rVV10 gives Ti6PdCd (Pm-3) a cell volume V of 136.9 Å³ and a number of formula units Z of 1. r²SCAN+U gives rhombohedral Na$_3$NpCl$_6$ (R$\bar{3}$) a cell volume V (hexagonal axes) of 836.1 Å³ and a number of formula units Z of 3. r²SCANh predicts that triclinic Ca$_{16}$Ge$_{15}$SbO$_{48}$ (P$\bar{1}$) has a cell volume V (80 atoms) of 836.8 Å³ and a volume per atom of 10.46 Å³. MACE-MPA-0 (machine-learned potential) predicts that hexagonal Sc$_6$FeSb$_2$ (P$\bar{6}$2m) has a cell volume V (Z = 1) of 198.4 Å³. GGA-PBEsol predicts that orthorhombic Ca$_2$CuAuZn$_4$Sn$_2$ (Amm2) has a cell volume V (Z = 2) of 404.4 Å³ and a volume per atom of 20.22 Å³. r²SCAN gives trigonal Ni$_2$Cu$_3$ (P$\bar{3}$m1) a cell volume V of 61.84 Å³ and a number of atoms in the cell of 5. GGA-PBEsol gives cubic Rb$_2$Te a cell volume V of 600.9 Å³ and a number of formula units Z of 4. r²SCAN predicts that Sc4Ga3Ge (Imm2) has a cell volume V (16 atoms) of 314.2 Å³. GGA-PBE predicts that ZrTi3N4 (Cmmm) has a cell volume V of 330.1 Å³, a number of formula units Z of 4 and a volume per atom of 10.31 Å³. PET-OMat-S+D3(BJ) (machine-learned potential) gives triclinic C$_{10}$H$_{15}$N$_3$O$_8$ (P1) a cell volume V (36 atoms) of 311.8 Å³. r²SCAN gives orthorhombic CaCu$_2$O$_4$ (Cmmm) a cell volume V (14 atoms) of 175.4 Å³. MACE-MPA-0 (machine-learned potential) predicts that rhombohedral NiAl (R$\bar{3}$m) has a cell volume V (hexagonal axes, 6 atoms) of 72.01 Å³ and a volume per atom of 12.00 Å³. GGA-PBEsol predicts that orthorhombic Ga$_5$P$_2$As$_3$ (Imm2) has a cell volume V of 431.7 Å³, a number of formula units Z of 2 and a volume per atom of 21.59 Å³. r²SCAN predicts that K2PtCl6-type Rb$_2$WCl$_6$ has a cell volume V of 991.4 Å³ and a number of formula units Z of 4. r²SCAN gives orthorhombic Hf$_3$ZrN$_2$ (Amm2) a cell volume V of 186.6 Å³ and a number of formula units Z of 2. r²SCAN+rVV10 predicts that monoclinic As$_2$TeSe$_2$ (C2/m) has a cell volume V of 521.4 Å³, a number of formula units Z of 4 and a volume per atom of 26.07 Å³.